formula & space group & method & result & lab value \\
\hline
orthorhombic Br5InK2Pb & Cmc21, no. 36 & r²SCAN+rVV10 & energy above hull (E_hull) 71 meV atom⁻¹; E_coh per atom 3.00 eV per atom; crystallographic density D_x 3.90 g cm⁻³; formation energy with SOC -1.301 eV per atom & - \\
trigonal AcBr6CaNa & P-31c, no. 163 & r²SCAN+rVV10 & energy above hull (E_hull) 79 meV atom⁻¹; E_coh per atom 3.94 eV per atom; crystallographic density D_x 4.11 g cm⁻³; formation energy with SOC -2.147 eV per atom & - \\
tetragonal copper(I) tetrathiophosphate & I-42m, no. 121 & DFT-r2SCAN & energy above hull (E_hull) 6 meV atom⁻¹; E_coh per atom 3.73 eV per atom; crystallographic density D_x 4.23 g cm⁻³ & - \\
CH3EuO7S & P43 & r²SCAN+rVV10 & energy above hull (E_hull) 43 meV atom⁻¹; E_coh per atom 4.77 eV per atom; crystallographic density D_x 3.78 g cm⁻³ & - \\
hexagonal S8V4Zr & P63/mmc, no. 194 & DFT-r2SCAN & energy above hull (E_hull) 106 meV atom⁻¹; E_coh per atom 4.95 eV per atom; crystallographic density D_x 3.96 g cm⁻³ & - \\
trigonal Po3RaSr2 & P-3m1, no. 164 & r²SCAN+rVV10 & energy above hull (E_hull) 13 meV atom⁻¹; E_coh per atom 3.90 eV per atom; crystallographic density D_x 6.66 g cm⁻³; formation energy with SOC -1.647 eV per atom & - \\
Cs5BiH2 & Cmcm & r²SCAN+rVV10 & energy above hull (E_hull) 43 meV atom⁻¹; E_coh per atom 1.76 eV per atom; crystallographic density D_x 4.14 g cm⁻³; formation energy with SOC -0.375 eV per atom & - \\
PbThI6 & P-31c & r²SCAN+rVV10 & energy above hull (E_hull) 49 meV atom⁻¹; E_coh per atom 3.38 eV per atom; crystallographic density D_x 5.62 g cm⁻³; formation energy with SOC -1.070 eV per atom & - \\
orthorhombic gallium orthovanadate & Pnc2, no. 30 & DFT-r2SCAN & energy above hull (E_hull) 43 meV atom⁻¹; E_coh per atom 5.43 eV per atom; crystallographic density D_x 5.24 g cm⁻³ & - \\
ferroelectric orthorhombic zirconium(IV) oxide & - & DFT-r2SCAN & energy above hull (E_hull) 17 meV atom⁻¹; E_coh per atom 7.52 eV per atom; crystallographic density D_x 5.99 g cm⁻³ & ZrO2 (phase not stated): cohesive energy = 7.573 eV per atom (heats of formation); ZrO2 (α, monoclinic, P21/c): density = 5.68 g/cm³ (293 K) \\
hexagonal FeN2W & P63/mmc, no. 194 & DFT-r2SCAN & energy above hull (E_hull) 0.0 meV atom⁻¹; E_coh per atom 5.96 eV per atom; crystallographic density D_x 11.32 g cm⁻³; formation energy with SOC -0.387 eV per atom & - \\
trigonal F6Hg3O2Zr & P-3m1, no. 164 & r²SCAN+rVV10 & energy above hull (E_hull) 1 meV atom⁻¹; E_coh per atom 3.88 eV per atom; crystallographic density D_x 6.51 g cm⁻³; formation energy with SOC -2.272 eV per atom & - \\
monoclinic CsK2Np3S8 & Pc, no. 7 & r²SCAN+rVV10 & energy above hull (E_hull) 114 meV atom⁻¹; E_coh per atom 4.62 eV per atom; crystallographic density D_x 4.38 g cm⁻³; formation energy with SOC -1.618 eV per atom & - \\
BeCoSi2O6 & Ibam & r²SCAN+U & energy above hull (E_hull) 16 meV atom⁻¹; crystallographic density D_x 2.97 g cm⁻³ & - \\
orthorhombic As3CrSr3 & Cmce, no. 64 & r²SCAN+rVV10 & energy above hull (E_hull) 28 meV atom⁻¹; E_coh per atom 3.78 eV per atom; crystallographic density D_x 4.50 g cm⁻³ & - \\
C11H18BNO5 & P21 & r²SCAN+rVV10 & energy above hull (E_hull) 129 meV atom⁻¹; E_coh per atom 4.71 eV per atom; crystallographic density D_x 1.40 g cm⁻³ & - \\
tetragonal CaCs2EuSb2 & P-4m2, no. 115 & r²SCAN+rVV10 & energy above hull (E_hull) 2 meV atom⁻¹; E_coh per atom 2.96 eV per atom; crystallographic density D_x 4.42 g cm⁻³; formation energy with SOC -0.997 eV per atom & - \\
triclinic C18H13ClN2O2 & P-1, no. 2 & r²SCAN+rVV10 & energy above hull (E_hull) 179 meV atom⁻¹; E_coh per atom 5.34 eV per atom; crystallographic density D_x 1.56 g cm⁻³ & - \\
C7H16AgB11N4 & P-1 & r²SCAN+rVV10 & energy above hull (E_hull) 442 meV atom⁻¹; E_coh per atom 4.70 eV per atom; crystallographic density D_x 1.65 g cm⁻³ & - \\
tetragonal CsNaO & P4/nmm, no. 129 & r²SCAN+rVV10 & energy above hull (E_hull) 0.0 meV atom⁻¹; E_coh per atom 2.88 eV per atom; crystallographic density D_x 4.65 g cm⁻³ & - \\
trigonal Pa2Se6Sr & P-31m, no. 162 & r²SCAN+rVV10 & energy above hull (E_hull) 25 meV atom⁻¹; E_coh per atom 5.21 eV per atom; crystallographic density D_x 5.89 g cm⁻³; formation energy with SOC -1.687 eV per atom & - \\
trigonal S2Se2Te2W3 & P3m1, no. 156 & r²SCAN+rVV10 & energy above hull (E_hull) 81 meV atom⁻¹; E_coh per atom 5.11 eV per atom; crystallographic density D_x 8.66 g cm⁻³; formation energy with SOC -0.441 eV per atom & - \\
monoclinic LaNpO5 & C2/c, no. 15 & DFT-r2SCAN & energy above hull (E_hull) 9 meV atom⁻¹; E_coh per atom 6.33 eV per atom; crystallographic density D_x 6.35 g cm⁻³; formation energy with SOC -3.171 eV per atom & - \\
orthorhombic lanthanum rhodium oxide & Pnma, no. 62 & DFT-r2SCAN & energy above hull (E_hull) 0.0 meV atom⁻¹; E_coh per atom 5.97 eV per atom; crystallographic density D_x 7.68 g cm⁻³ & density = 7.866 g/cm³ (perovskite, from unit-cell volume) \\
monoclinic CrN4SrTh & P21/m, no. 11 & DFT-r2SCAN & energy above hull (E_hull) 41 meV atom⁻¹; E_coh per atom 5.56 eV per atom; crystallographic density D_x 6.42 g cm⁻³; formation energy with SOC -1.220 eV per atom & - \\
monoclinic BrNpO2 & P21/m, no. 11 & r²SCAN+rVV10 & energy above hull (E_hull) 60 meV atom⁻¹; E_coh per atom 5.74 eV per atom; crystallographic density D_x 7.13 g cm⁻³; formation energy with SOC -2.758 eV per atom & - \\
monoclinic N2NiS2 & C2/m, no. 12 & r²SCAN+rVV10 & energy above hull (E_hull) 96 meV atom⁻¹; E_coh per atom 4.33 eV per atom; crystallographic density D_x 2.78 g cm⁻³ & - \\
RbAgMnBr6 & P312 & r²SCAN+U+rVV10 & energy above hull (E_hull) 109 meV atom⁻¹; crystallographic density D_x 3.98 g cm⁻³ & - \\
orthorhombic Br2Cl2K2Ni & Fmmm, no. 69 & r²SCAN+U+rVV10 & energy above hull (E_hull) 131 meV atom⁻¹; crystallographic density D_x 2.90 g cm⁻³ & - \\
Rb3Tl3MgBr8 & R-3m & r²SCAN+rVV10 & energy above hull (E_hull) 52 meV atom⁻¹; E_coh per atom 3.03 eV per atom; crystallographic density D_x 4.37 g cm⁻³; formation energy with SOC -1.443 eV per atom & - \\
orthorhombic AuCaTe3Y & Pnma, no. 62 & r²SCAN+rVV10 & energy above hull (E_hull) 28 meV atom⁻¹; E_coh per atom 4.31 eV per atom; crystallographic density D_x 6.74 g cm⁻³; formation energy with SOC -1.320 eV per atom & - \\
orthorhombic F8NpSrTl2 & Pmmm, no. 47 & r²SCAN+U & energy above hull (E_hull) 24 meV atom⁻¹; crystallographic density D_x 6.83 g cm⁻³ & - \\